Simulation summary

monoclinic AgMnO<sub>2</sub> (#12) | GGA-PBE | magnetic moment: 0.00 μB per formula unit
Pd3Co (P63/mmc) | DFT-LDA | total spin moment: 3.11 μB/formula unit
monoclinic CoPdNi<sub>4</sub>B<sub>2</sub> (#6) | r2SCAN meta-GGA (remark: another spin order may be lower) | magnetic moment per formula unit: 2.31 μB
orthorhombic RbPdFeF<sub>5</sub> (#74) | PBE+U | total magnetic moment: 0.00 μB/formula unit
MgFePd14 (P4/mmm) | r2SCAN meta-GGA | total spin moment per formula unit: 7.25 μB
orthorhombic MnFePtGa (#44) | r2SCAN meta-GGA | total magnetic moment: 0.00 μB per formula unit
monoclinic La<sub>2</sub>NiAlO<sub>6</sub> (#12) | RPBE | total spin moment per formula unit: 1.0 μB
tetragonal CaPd<sub>2</sub>Ga<sub>2</sub> (#139) | r2SCAN meta-GGA | net magnetic moment: 0.00 μB per formula unit
Ta3Hg (P4/nmm) | r2SCAN meta-GGA | total magnetic moment: 0.00 μB/formula unit
orthorhombic SnClF (#33) | r2SCAN+rVV10 | magnetic moment per formula unit: 0.00 μB
cubic Li<sub>6</sub>AuZn (#225) | r2SCAN meta-GGA | total spin moment per formula unit: 0.00 μB
orthorhombic Sc<sub>4</sub>O<sub>4</sub>Te<sub>3</sub> (#38) | r2SCAN+rVV10 | total magnetic moment: 0.00 μB/formula unit